compound, symmetry, theory, result
Pd₃InSnBi, "R3, no. 146", PBEsol, cell volume (hexagonal axes) 362.0 Å³; number of formula units Z 3
In₂GaYN₄, "Amm2, no. 38", r2SCAN, cell volume (16 atoms) 243.1 Å³; volume per atom 15.20 Å³
HfCl4, P2/c, LDA, cell volume 242.7 Å³; number of formula units Z 2
Sc₃Cu₄Si₄, "Immm, no. 71", r2SCAN+rVV10, cell volume (Z = 2) 325.4 Å³
Zn₄MnSe₅, "Cm, no. 8", r2SCAN, cell volume 463.6 Å³; number of atoms in the cell 20; volume per atom 23.18 Å³
ZrTi2O, Cmmm, vdW-DF2, cell volume 125.4 Å³; number of formula units Z 2
VN, "P6₃/mmc, no. 194", r2SCAN, cell volume (Z = 2) 34.49 Å³; volume per atom 8.621 Å³
Sb₂TeSe₂, "R3̄m, no. 166", r2SCAN+rVV10, "cell volume (hexagonal axes, 15 atoms) 435.6 Å³"
Mg5SSe4, Immm, MACE-MPA-0 (machine-learned potential), cell volume 404.0 Å³; number of formula units Z 2
Y₂CBrCl, "P1, no. 1", rev-vdW-DF2, cell volume (Z = 3) 339.8 Å³
CuPt-ordered InAlP₂, "R3m, no. 160", PBE, cell volume (hexagonal axes) 281.6 Å³; number of atoms in the cell 12; volume per atom 23.47 Å³
Co₆Ni₈Pt, "R3̄, no. 148", r2SCAN, "cell volume (hexagonal axes, Z = 3) 494.6 Å³; volume per atom 10.99 Å³"